According to r2SCAN, La₅Co₁₉ (R3̄m, No. 166) has a DOS at EF of 1.00 per eV per atom.
At the r2SCAN+rVV10 level, Tl2ZnSiTe4 (I-42m) shows a principal EFG component Vzz at the Tl site of -4.99 ×10²¹ V/m², an EFG asymmetry (Tl) of 0.06, a principal EFG component Vzz at the Zn site of -0.80 ×10²¹ V/m², an EFG asymmetry (Zn) of 0.00, a Zn quadrupolar coupling constant CQ (absolute value) of 2.37 MHz and a highest nuclear quadrupole resonance frequency of zinc of 0.710 MHz.
At the r2SCAN+rVV10 level, gold(111) [Fm3̄m] grown on distrontium silicide (100) [Pnma] (remark: this method failed a lab check: work of separation) shows an ideal work of separation (W_sep) of 1.40 J m-2.
According to PBEsol, MgZnSeTe (Cc, No. 9) has a lowest zone-centre optic mode frequency (negative when imaginary) of 58.09 cm⁻¹, an average ε∞ of 6.603 and a polarization-averaged long-wavelength refractive index of 2.570.